First-principles data

Formula  Symmetry  Method  Remark  Magnetic moment per formula unit [μB]
La2NbCo3Be12  P6/mmm, No. 191  r²SCAN  -  0.00
Ni3Au  P6_3/mmc, No. 194  HSE  another spin order may be lower  2.89
ZrNbN2  R-3m  r²SCAN  -  0.00
MnCoPtAu6  Cm  HSE  doubtful: the cells may be in different spin or electronic states, so their differences needn't come from the stated change; another spin order may be lower  7.23
GaAlSe3  I4_1/amd, No. 141  r2SCAN+rVV10  -  0.00
Pb3Mn2O7  I4/mmm, No. 139  r²SCAN  another spin order may be lower  6.11
W5Mo7  P2/m, No. 10  r²SCAN  -  0.00
MgMn2Hg2Te5  Imm2  GGA-PBEsol  another spin order may be lower  9.98
BiSb  I4mm  r2SCAN+rVV10  -  0.00
GaSbO4·H2O  P-1, No. 2  r²SCAN  -  0.00
CoF2  P42/mnm  r2SCANh  -  0.00
Zr2TiCu3  P4/mmm, No. 123  optPBE-vdW  -  0.45
FeCoB  Ima2, No. 46  SCAN  -  3.68
Rb2LiFeMo3O12  Pnma, No. 62  r2SCAN+U  -  0.00
Mn2C  I4/mcm, No. 140  DFT-LDA  -  0.49
Ag2GeO3  P2_12_12_1, No. 19  r²SCAN  -  0.00
Cu3PdSbSe5  Pma2  r2SCAN+rVV10  -  0.00
berthierite (FeSb2S4)  Pnma  optB86b-vdW  -  0.00
Pb3Bi2Se6  R-3m, No. 166  optB86b-vdW  -  0.00
CaO3  Aea2, No. 41  r2SCAN+rVV10  -  0.00
La28CoPd11  Cm, No. 8  r²SCAN  the magnetic order is undecided  0.09
Hf5C4N  R-3m, No. 166  r²SCAN  -  0.00
Ti3Ru3AlBi  I-4m2  r²SCAN  -  0.00
NaLiCr3O7  Pm, No. 6  PBE+U  another spin order may be lower  6.0